At the DFT (r2SCAN) level, Pt3Cu4Au (I4/mmm) shows a volume of the conventional unit cell (Z = 2) of 219.0 Å³.
At the hybrid DFT (HSE06) level, MgRuGa (Cmcm) shows a volume of the conventional unit cell (12 atoms) of 188.1 Å³.
At the GFN1-xTB (tight binding) level, AlIn5N6 (Cm) shows a volume of the conventional unit cell of 395.8 Å³, a number of atoms in the cell of 24 and a volume per atom of 16.49 Å³.
According to HISS, Sn2Si2CGe3 (Cm) has a volume of the conventional unit cell of 336.1 Å³ and a number of formula units Z of 2.
According to r2SCAN+rVV10, C8H14O4 (P1) has a volume of the conventional unit cell of 206.4 Å³, a number of atoms in the cell of 26 and a volume per atom of 7.940 Å³.
At the DFT (r2SCAN) level, YAcS3 (Cmcm) shows a volume of the conventional unit cell (Z = 4) of 515.0 Å³ and a volume per atom of 25.75 Å³.
At the r2SCAN+rVV10 level, Na4TlCl5 (C2/m) shows a volume of the conventional unit cell of 475.4 Å³ and a number of formula units Z of 2.
At the DFT (LDA) level, Sr2IrRhN2 (Pmmm) shows a volume of the conventional unit cell (6 atoms) of 105.9 Å³.